Computed values

Q: What does r²SCAN give for SrPdNiAl5 (Imm2, orthorhombic)?
A: The ΔE_f is -0.58 eV atom⁻¹.

Q: What does r2SCAN+rVV10 give for SnGeSi4 (P3m1)?
A: The ΔE_f is 0.11 eV atom⁻¹.

Q: What does r²SCAN give for Fe5Ni2Pt (I4/mmm)?
A: The ΔE_f is -0.13 eV atom⁻¹.

Task: estimate the r²SCAN result for Hf2VWC4 (C2/m).
Answer: ΔE_f -0.71 eV atom⁻¹

Q: What does r²SCAN give for Cs4Cu3F10 (C2, monoclinic)?
A: The ΔE_f is -2.43 eV atom⁻¹.

Q: What does r2SCAN0 give for InF3 (R-3c, rhombohedral)?
A: The ΔE_f is -2.90 eV atom⁻¹.
Experiment gives InF3 (R-3c) a formation enthalpy of -1189 kJ/mol, or -3.081 eV/atom.

Q: What does LAK give for CaPdAl6 (P4/mmm, tetragonal)?
A: The ΔE_f is -0.36 eV atom⁻¹.

Task: estimate the SG4 result for TiAuZnSn (Pmmm).
Answer: ΔE_f -0.36 eV atom⁻¹